Calculated properties

Crystal  Space group  Case  Functional  Result
BaYZn₂Ge₂  P-3m1  lattice fixed to that of BaCaZn₂Ge₂  r2SCAN  mean distance to the nearest neighbour 2.785 Å; mean distance from the Y site to its 12 nearest neighbours 3.153 Å
PdNiSn  -  (010)-oriented slab, about 9 Å thick, orientation given in the ordered crystal's axes, with gold in place of the outermost palladium  PBEsol  mean distance to the nearest neighbour 2.575 Å; height between the outermost atoms 7.788 Å; distance from a replaced site to the nearest atom of the rest of the film 2.656 Å
Mg3Rh2NiIn3  P-62m  (10-10) surface, 19.6 Å film  r2SCAN  mean distance to the nearest neighbour 2.693 Å; distance between the film's outermost nuclei 18.18 Å; shortest distance between two atoms 2.623 Å
Ga5Al3Se7S  P3m1  +4.5% shear strain between [11-20] and [0001]  r²SCAN+D3(BJ)  mean distance to the nearest neighbour 2.433 Å; shortest distance from Ga to its first shell of neighbours 2.373 Å; longest distance from Ga to its first shell of neighbours 2.481 Å
Sr₂AgO₂Br (11-20)  R-3m  8.0 Å thick film  HSE06  mean distance to the nearest neighbour 2.300 Å; distance between the film's outermost nuclei 6.513 Å; shortest distance between two atoms 2.013 Å
Al2GaP2As  I4mm  +1.5% biaxial strain in the (110) plane, other dimensions held  r2SCAN  mean distance to the nearest neighbour 2.557 Å; shortest distance from P to its first shell of neighbours 2.535 Å; longest distance from P to its first shell of neighbours 2.610 Å
ScB4  P4/mbm  (100) surface, 3.5 Å film  r2SCAN  mean distance to the nearest neighbour 1.771 Å; distance between the film's outermost nuclei 2.410 Å; shortest distance between two atoms 1.518 Å
Al₆PAs₅ (100)  C2  17.9 Å thick film  HSE06  mean distance to the nearest neighbour 2.415 Å; distance between the film's outermost nuclei 16.41 Å; shortest distance between two atoms 2.344 Å
Al₂AsSb  Pmn2₁  lattice fixed to that of Ga₂AsSb  r2SCAN  mean distance to the nearest neighbour 2.500 Å; mean distance from the Al site to its 4 nearest neighbours 2.558 Å
BaPd2Al5  Immm  (010) surface, 14.6 Å film  r2SCAN  mean distance to the nearest neighbour 2.601 Å; distance between the film's outermost nuclei 13.31 Å; shortest distance between two atoms 2.363 Å
Sn₃CdS₄  Pm-3m  -2.4% biaxial (001) strain at constant perpendicular cell length  r2SCAN  mean distance to the nearest neighbour 2.792 Å; shortest distance from Sn to its first shell of neighbours 2.792 Å; longest distance from Sn to its first shell of neighbours 2.861 Å
LaPtPdIn  P63mc  (10-10) surface, 8.0 Å film  r2SCAN  mean distance to the nearest neighbour 2.765 Å; distance between the film's outermost nuclei 6.251 Å; shortest distance between two atoms 2.663 Å
orthorhombic tridymite (silica)  C222₁  uniaxial [001] strain of -3%, laterally clamped  HSE06  mean distance to the nearest neighbour 1.603 Å; shortest distance from O to its first shell of neighbours 1.596 Å; longest distance from O to its first shell of neighbours 1.612 Å
In₂Al₄N₃As₃  P3m1  shear strain of +1.5% between the [0001] and [1-100] directions  r2SCAN  mean distance to the nearest neighbour 2.135 Å; shortest distance from In to its first shell of neighbours 2.176 Å; longest distance from In to its first shell of neighbours 2.207 Å
NbRhPt₃ (001)  Cmcm  5.8 Å thick film  r2SCAN  mean distance to the nearest neighbour 2.680 Å; distance between the film's outermost nuclei 3.859 Å; shortest distance between two atoms 2.647 Å
Be₄Si₃CN₈  C2  uniaxial [001] strain of -3.6%, laterally clamped  r2SCAN  mean distance to the nearest neighbour 1.609 Å; shortest distance from Be to its first shell of neighbours 1.602 Å; longest distance from Be to its first shell of neighbours 1.873 Å